- orthorhombic Lu$_2$AgSi$_3$ (space group #44): DFT-LDA magnetic moment per formula unit 0.00 μB
- orthorhombic RuNbO$_4$ (space group #65): SCAN magnetic moment per formula unit 1.20 μB
- WOCl4 (space group I4): r2SCAN+D4 magnetic moment per formula unit 0.00 μB
- hexagonal Ti$_2$MnFe$_3$ (space group #194): r2SCAN meta-GGA magnetic moment per formula unit 7.0 μB
- Cs2KAs (space group F-43m): r2SCAN meta-GGA magnetic moment per formula unit 0.00 μB
- orthorhombic SeBr$_2$ (space group #60): r2SCAN+rVV10 magnetic moment per formula unit 0.00 μB
- cubic MnZn$_3$Se$_4$ (space group #215): DFT (PBEsol) (remark: other calculations of this phase find no net moment) magnetic moment per formula unit 5.00 μB
- hexagonal Li$_2$B$_3$C$_3$ (space group #193): r2SCAN meta-GGA magnetic moment per formula unit 0.00 μB
- Sr3SnTe4 (space group Cm): r2SCAN+rVV10 magnetic moment per formula unit 0.00 μB
- MnCr2PbSe6 (space group R3): BLYP (remark: another spin order may be lower) magnetic moment per formula unit 9.00 μB
- monoclinic Ru$_2$CuCo$_2$ (space group #8): HSE06 hybrid DFT (remark: another spin order may be lower) magnetic moment per formula unit 6.49 μB
- W2Al (space group P42/mnm): r2SCAN meta-GGA magnetic moment per formula unit 0.00 μB
- rhombohedral SrPt$_3$ (space group #166): r2SCAN meta-GGA magnetic moment per formula unit 0.00 μB
- rhombohedral AcRhF$_6$ (space group #148): r2SCAN meta-GGA magnetic moment per formula unit 0.00 μB
- rhombohedral La$_2$Zn$_{17}$ (space group #166): r2SCAN meta-GGA magnetic moment per formula unit 0.00 μB
- rhombohedral VInO$_2$ (space group #166): MS-B86bl (remark: another spin order may be lower) magnetic moment per formula unit 1.80 μB
- monoclinic NaLiCdSnS$_4$ (space group #7): HSE06+D3 magnetic moment per formula unit 0.00 μB
- tetragonal LaCoGe$_3$ (space group #107): vdW-DF3-opt2 magnetic moment per formula unit 0.00 μB
- C4H12FeN10S4 (space group P-1): r2SCAN+rVV10 magnetic moment per formula unit 0.00 μB
- NiPt2 (space group R-3m): r2SCAN meta-GGA magnetic moment per formula unit 0.00 μB
- tetragonal MnFe$_7$ (space group #139): vdW-DF2 magnetic moment per formula unit 15.91 μB
- monoclinic Co$_4$CuGa$_{11}$ (space group #10): r2SCAN meta-GGA magnetic moment per formula unit 1.66 μB
- tetragonal Rb$_2$CuF$_5$ (space group #123): r2SCAN+rVV10 (remark: not the ground state) magnetic moment per formula unit 1.93 μB
- orthorhombic Tl$_2$CdSe$_2$ (space group #26): r2SCAN+rVV10 magnetic moment per formula unit 0.00 μB
- monoclinic GaHf$_6$N$_3$ (space group #11): DFT-LDA magnetic moment per formula unit 0.00 μB
- FeCoB2 (space group Pmc21): r2SCAN meta-GGA (remark: the magnetic order is undecided) magnetic moment per formula unit 0.00 μB
- YFeSi (space group P4/nmm): DFT (PBE) magnetic moment per formula unit 0.00 μB
- Be2HgP2 (space group P-3m1): r2SCAN+rVV10 magnetic moment per formula unit 0.00 μB
- orthorhombic PbMgSi$_2$Se$_6$ (space group #43): r2SCAN+rVV10 magnetic moment per formula unit 0.00 μB
- tetragonal MnRhZn$_2$ (space group #123): HSEsol (remark: another spin order may be lower) magnetic moment per formula unit 4.40 μB
- monoclinic CaZnF$_4$ (space group #15): r2SCAN+rVV10 magnetic moment per formula unit 0.00 μB
- trigonal W$_3$Cr$_3$C$_2$N$_4$ (space group #156): TPSS (remark: another spin order may be lower) magnetic moment per formula unit 6.46 μB